First-principles data

PBEsol predicts that MgZrZn in P4/nmm has a volume of the conventional unit cell of 114.8 Å³ and a number of formula units Z of 2.

SevenNet-0 (machine-learned potential) gives Sc2InAlO6 in R3 a volume of the conventional unit cell (hexagonal axes) of 340.6 Å³, a number of formula units Z of 3 and a volume per atom of 11.35 Å³.

HSE06 gives MgPd5Sn in P4/mmm a volume of the conventional unit cell of 118.6 Å³, a number of atoms in the cell of 7 and a volume per atom of 16.94 Å³.

SevenNet-l3i5+D3(BJ) (machine-learned potential) gives ordered HgSe0.5Te0.5 in I2_12_12_1 a volume of the conventional unit cell (32 atoms) of 1026 Å³.

PBEsol gives Nb2C in P-3m1 a volume of the conventional unit cell (Z = 1) of 41.44 Å³.

HSE06+D3 gives RbSbBrF3 in P-1 a volume of the conventional unit cell of 259.9 Å³ and a number of atoms in the cell of 12.

r2SCAN predicts that AuAlSiTe4 in C2 has a volume of the conventional unit cell of 468.6 Å³ and a number of atoms in the cell of 14.

r2SCAN gives Ag2Sn in Cmcm a volume of the conventional unit cell of 238.0 Å³ and a number of formula units Z of 4.

PBEsol gives MgPd6Au in P4/mmm a volume of the conventional unit cell of 120.2 Å³ and a number of formula units Z of 1.

LDA gives Sc2Si3Ge in R-3m a volume of the conventional unit cell (hexagonal axes) of 284.0 Å³ and a number of formula units Z of 3.

r2SCAN gives Co2Sn2Ge in P-4c2 a volume of the conventional unit cell of 331.0 Å³ and a number of atoms in the cell of 20.

r2SCAN+rVV10 predicts that YAgTe2 in P3m1 has a volume of the conventional unit cell (4 atoms) of 125.3 Å³.

r2SCAN gives Rb2B10O14(OH)4·H2O in P-1 a volume of the conventional unit cell of 798.5 Å³ and a number of formula units Z of 2.

r2SCAN predicts that CdHgOTe in P-4 has a volume of the conventional unit cell (Z = 4) of 393.4 Å³.

r2SCAN predicts that AgCuF3 in P-1 has a volume of the conventional unit cell of 248.4 Å³ and a number of formula units Z of 4.

PBE0 predicts that rock-salt UN has a volume of the conventional unit cell (Z = 4) of 119.8 Å³.

r2SCAN gives Mo4AgGeC2 in P-6m2 a volume of the conventional unit cell of 109.4 Å³ and a number of formula units Z of 1.

HSEsol predicts that B2 YMg in Pm-3m has a volume of the conventional unit cell (Z = 1) of 54.20 Å³.

PBEsol gives RhCo3Ag in R3m a volume of the conventional unit cell (hexagonal axes, 15 atoms) of 187.5 Å³.

PBE gives TaGe in I41md a volume of the conventional unit cell of 146.0 Å³ and a number of formula units Z of 4.

PET-OMat-S+D3(BJ) (machine-learned potential) predicts that ordered BeSn0.5Ge0.5P2 in I-4 has a volume of the conventional unit cell (16 atoms) of 291.2 Å³.

PBEsol predicts that AuGaAl in R-3m has a volume of the conventional unit cell (hexagonal axes) of 330.4 Å³ and a number of formula units Z of 6.

r2SCAN predicts that Hf6Ga2C in P4/mmm has a volume of the conventional unit cell (Z = 1) of 167.2 Å³ and a volume per atom of 18.58 Å³.

PBE gives GaSCl in Pmn2_1 a volume of the conventional unit cell of 180.1 Å³ and a number of formula units Z of 2.